According to r²SCAN, CaRh2GeSi (P4/nmm) has a L* value of 80, a CIELAB a* (+ red, − green) of 3, a CIE b* of 10 and a chroma in the CIE L*a*b* colour space of 11. At the r2SCAN+rVV10 level, a Pb(001)/WC-terminated W<sub>2</sub>C(110) stack shows a separation work of 1.93 J/m^2, a θ<sub>c</sub> of 0 deg and a metal–substrate distance of 1.78 Å. At the r2SCAN shifted to the HSE06 gap level, CoZr<sub>2</sub>S<sub>4</sub> (Cm) shows a calculated absorption threshold measured from the band-gap energy of 0.81 eV, a photon energy at which the direct absorption coefficient reaches 10 μm⁻¹ of 1.16 eV, an α at 589 nm (direct transitions only) of 34 per μm and a photovoltaic efficiency limit of a 0.5 μm film from direct optical transitions of 1.6 %. At the LDA level, GeSnC (Ima2) (under 9 GPa pressure) shows a D(E) averaged from about 0.2 eV below to about 0.2 eV above E<sub>F</sub> of 0.363 states/eV per atom. According to HSE06, the (110) surface of K4OBr2 (I4/mmm) (ending in half a plane of K over K2OBr2, from the bulk band edges) has a surface ionization potential of 2.5 eV. At the r2SCAN+U level, ZnCoF6 (R-3) shows a specific isochoric heat capacity c<sub>v</sub> at T = 298 K of 0.674 J g⁻¹ K⁻¹. At the r2SCAN+rVV10 level, a random solid solution of MgTe<sub>1−x</sub>Se<sub>x</sub> (x = 0.896) (P6<sub>3</sub>mc) shows a mean separation between nearest-neighbor magnesium and tellurium atoms of 2.75 Å and a mean separation between nearest-neighbor magnesium and selenium atoms of 2.57 Å. According to r2SCAN+rVV10, a monoclinic Bi<sub>2</sub>Se<sub>3</sub>O<sub>10</sub>(11-1)/rhombohedral LiTaO<sub>3</sub>(11-20) junction has a closest atomic contact across the interface of 2.04 Å. According to r2SCAN+rVV10, a ζ-Fe2N-type W<sub>2</sub>C(111)/cubic FeNi<sub>3</sub>(100) junction has an ideal work of separation (W<sub>sep</sub>) of 4.54 J/m^2, a closest atomic contact across the interface of 2.19 Å and a contact potential difference Φ(W<sub>2</sub>C) − Φ(FeNi<sub>3</sub>) of -0.399 eV. At the HSE06 level, Ba on the Cs site in CsSbPo<sub>2</sub> (P2<sub>1</sub>/c) shows a (+/0) CTL above the VBM of 0.75 eV and a (+/0) CTL below the CBM of 0.00 eV. At the rVV10 level, L1₂-ordered Pt<sub>3</sub>Ag (uniaxially strained by +0.8% along [001]) shows a lowest optical-branch frequency at the BZ center (negative for an imaginary mode) of 111.9 cm^-1. According to r2SCAN+rVV10 with HSE06 band edges, N on Te's site in CaAgSbTe3 (P21/m) (site 2e at 0.58 0.25 0.34, in the growth that favours it most) has a formation energy at the VBM for charge state 0 of 3.15 eV and a formation energy at the VBM for charge state -1 of 3.16 eV. According to r²SCAN, La2Pu2O7 (Fd-3m) has an electron effective mass m* of 10.00 m0. According to PBEsol, Mg<sub>3</sub>Al<sub>2</sub>O<sub>6</sub> (R3m) has an elastic stiffness coefficient c<sub>13</sub> of 94.84 GPa, an elastic stiffness coefficient c<sub>33</sub> of 278.5 GPa, an elastic stiffness coefficient c<sub>44</sub> of 51.38 GPa, a ν<sub>VRH</sub> of 0.346, a longitudinal sound velocity v<sub>l</sub> (polycrystalline) of 8.496 km s⁻¹ and a transverse sound velocity v<sub>t</sub> of the polycrystalline aggregate of 4.119 km s⁻¹. According to r²SCAN, PbGaIO6 (P312) has a calculated E<sub>gap</sub> of 2.3 eV. According to HSE06, CaBi<sub>2</sub>S<sub>2</sub>F<sub>4</sub> (I4/mmm) has a calculated minimum vertical gap between the valence and conduction bands of 2.95 eV, a calculated SOC-corrected band gap of 1.95 eV and a calculated SOC-corrected minimum direct gap of 1.99 eV. According to HSE06 + spin-orbit coupling, p-type conduction in InI (indium monoiodide) (Cmcm) has a Seebeck coefficient α for a doping density of 1e+18/cm³ at 600 K of 514 μV/K, a Seebeck coefficient α for a doping density of 1e+19/cm³ at 600 K of 320 μV/K, a Seebeck coefficient α for a doping density of 1e+20/cm³ at 600 K of 153 μV/K and a Seebeck coefficient α for a doping density of 1e+21/cm³ at 600 K of 46 μV/K. According to PBEsol, ScCd<sub>2</sub> (P6/mmm) has an atomic volume of 21 A^3/atom. At the r²SCAN level, Sr<sub>3</sub>Au<sub>4</sub>Zn<sub>2</sub> (C2/m) shows a shear modulus of 21.6 GPa, an E-modulus of 57.4 GPa, a Poisson's ratio (μ) of 0.33, a calculated density of 8.89 g/cm3, a B of 54.1 GPa and a universal anisotropy index (5G_V/G<sub>R</sub> + K<sub>V</sub>/K<sub>R</sub> − 6) of 0.34. At the r²SCAN level, SrRh2H7 (Cmmm) shows a K<sub>0</sub> of 101 GPa. At the r2SCAN+rVV10 level, GdSI (Pmmn) shows a hole mass parallel to the c-axis of 0.78 m0, a hole effective mass along [100] of 1.4 m0 and a m*<sub>h</sub>,b of 1.4 m0. According to LDA, SrAg<sub>2</sub>Se<sub>2</sub> (I4/mmm) has a photon energy at which the absorption coefficient reaches 10 μm⁻¹ of 1.558 eV, a reflectance R at λ = 589 nm of 36.02 %, a RI at 589 nm of 3.358, an imaginary refractive index (589 nm) of 1.414, a RI at 193 nm of 1.783 and an imaginary refractive index (193 nm) of 2.046. At the r2SCAN+rVV10 level, Ca6Te5 (C2/m) shows an atomic volume of 34 A^3/atom. According to MACE-MPA-0+D3(BJ) (machine-learned potential), Al<sub>2</sub>SSe<sub>2</sub> (I4<sub>1</sub>md) (under 4 GPa pressure) has an atomic volume of 23 A^3/atom. According to r2SCAN0, GaAl<sub>2</sub>NP<sub>2</sub> (Imm2) has a calculated E<sub>gap</sub> of 2.3 eV. At the r2SCAN+U+rVV10 level, RbLiVCl6 (P312) shows a formation energy of -1.6 eV atom⁻¹. According to PBEsol, a neutral Rb vacancy in RbScTe<sub>2</sub> (P6<sub>3</sub>/mmc) (32-atom cell, chemical potentials of the pure elements) (remark: doubtful) has an E<sub>f</sub> of 2.1 eV. At the r²SCAN level, Ti<sub>5</sub>CuSb<sub>2</sub> (I4/mcm) shows a (s<sub>11</sub> + s<sub>12</sub>) at T = 0 K of 3.96 1/TPa, an elastic compliance S<sub>13</sub> at 0 K of -1.44 1/TPa and an elastic compliance S<sub>33</sub> at 0 K of 6.31 1/TPa. According to r²SCAN, the (010) face of wurtz-kesterite Li<sub>2</sub>ZnSnS<sub>4</sub> has a surface ionization potential of 6.5 eV. At the r²SCAN level, BaCu<sub>2</sub>Al<sub>5</sub> (Immm) shows a (ρλ)_max (worst transport axis) of 24.5 ×10⁻¹⁶ Ω m². According to r²SCAN, the (10-14) face of SiB<sub>6</sub> (silicon hexaboride) (R-3m) (outermost layer B, subsurface 2 B) has an E<sub>vac</sub> − E<sub>F</sub> of 4.7 eV. At the r2SCAN with HSE06 band edges level, Mg on the La site in LaCuOS (lanthanum copper oxysulfide) (P4/nmm) (under the most favorable growth conditions for the defect) shows a defect formation energy at mid-gap of 0.26 eV.